Task: estimate the r2SCAN+rVV10 result for rhombohedral Tl4Sn (No. 166).
Answer: magnetic moment per formula unit 0.00 μB

Task: estimate the r2SCAN meta-GGA result for rhombohedral Tm2RuZn3 (No. 166) (remark: 4f moments left out).
Answer: magnetic moment per formula unit 0.00 μB

Q: What does r2SCAN+rVV10 give for hexagonal Zr2CdC (No. 194)?
A: The magnetic moment per formula unit is 0.00 μB.

Task: estimate the HSE06 hybrid DFT result for tetragonal CoPt2Cu (No. 123) (remark: other calculations of this phase find no net moment).
Answer: magnetic moment per formula unit 2.69 μB

Q: What does r2SCAN meta-GGA give for Rh4Hg3Sn (Im-3m)?
A: The magnetic moment per formula unit is 0.00 μB.

Q: What does r2SCAN+U give for monoclinic AcMnGeO5 (No. 15)?
A: The magnetic moment per formula unit is 0.00 μB.

Q: What does r2SCAN meta-GGA give for ScTi15N8 (Imm2)?
A: The magnetic moment per formula unit is 0.00 μB.

Q: What does r2SCAN+U give for CrTiO4(SO4) (P1)?
A: The magnetic moment per formula unit is 0.00 μB.

Q: What does r2SCAN+rVV10 give for orthorhombic BiRhO3 (No. 62)?
A: The magnetic moment per formula unit is 0.00 μB.

Q: What does SCAN+rVV10 give for rhombohedral Ba2SrRuS6 (No. 148) (remark: not the ground state)?
A: The magnetic moment per formula unit is 3.95 μB.

Q: What does DFT (PBE) give for hexagonal Pd6BTe2 (No. 189)?
A: The magnetic moment per formula unit is 0.00 μB.

Q: What does r2SCAN+U give for tetragonal LiAc2CoO6 (No. 139)?
A: The magnetic moment per formula unit is 0.00 μB.

Task: estimate the r2SCAN meta-GGA result for orthorhombic VPd6Pt2 (No. 69).
Answer: magnetic moment per formula unit 0.00 μB

Task: estimate the DFT (PBEsol) result for Na2RuClBr5 (I4mm) (remark: another spin order may be lower).
Answer: magnetic moment per formula unit 2.00 μB

Q: What does r2SCAN meta-GGA give for tetragonal ZrTiCuIn (No. 99)?
A: The magnetic moment per formula unit is 0.00 μB.

Task: estimate the r2SCAN meta-GGA result for orthorhombic K2MnO2 (No. 72).
Answer: magnetic moment per formula unit 0.00 μB

Q: What does PBE0 give for skutterudite CeFe4P12?
A: The magnetic moment per formula unit is 0.06 μB.

Task: estimate the r2SCAN meta-GGA result for tetragonal Ba2AgTeO6 (No. 87).
Answer: magnetic moment per formula unit 0.00 μB

Task: estimate the r2SCAN meta-GGA result for CuV8O20 (Amm2) (remark: the magnetic order is undecided).
Answer: magnetic moment per formula unit 1.00 μB

Task: estimate the r2SCAN meta-GGA result for TlRhSe2 (R-3m).
Answer: magnetic moment per formula unit 0.00 μB

Task: estimate the r2SCAN+rVV10 result for tetragonal MgHgSe2 (No. 122).
Answer: magnetic moment per formula unit 0.00 μB

Task: estimate the DFT (PBE) result for Gd3CrS6 (C2/m).
Answer: magnetic moment per formula unit 4.0 μB

Q: What does DFT (PBE) give for monoclinic Ni3Os2Si2O12 (No. 12)?
A: The magnetic moment per formula unit is 3.90 μB.

Q: What does r2SCAN+rVV10 give for RbYHf2O6 (P21/c)?
A: The magnetic moment per formula unit is 0.00 μB.